Q: What does PBEsol give for cobalt ferrite (Fd-3m, no. 227)?
A: The conventional cell volume (Z = 8) is 521.0 Å³.

Task: estimate the r²SCAN result for Mg4HgS5 (I-4, no. 82).
Answer: cell volume V 465.6 Å³ and number of atoms in the cell 20

Q: What does PBEsol give for α-hafnium?
A: The unit cell volume is 43.08 Å³ and the number of atoms in the cell is 2.

Task: estimate the r2SCAN+U+rVV10 result for RbPbCrCl6 (P312, no. 149).
Answer: conventional cell volume 279.6 Å³, number of formula units Z 1 and volume per atom 31.07 Å³

Task: estimate the vdW-DF-cx result for La3RuPb (Pm-3m, no. 221).
Answer: unit cell volume 159.4 Å³ and number of formula units Z 1

Q: What does PBEsol give for Ba5S4Te (I4/m)?
A: The volume of the unit cell is 675.0 Å³, the number of atoms in the cell is 20 and the volume per atom is 33.75 Å³.

Q: What does r2SCAN+rVV10 give for Ba12Ga3O4 (Im-3, no. 204)?
A: The conventional cell volume (38 atoms) is 1269 Å³.

Task: estimate the PBEsol result for Pt3Ni4 (R3m, no. 160).
Answer: unit cell volume (hexagonal axes) 267.5 Å³ and number of formula units Z 3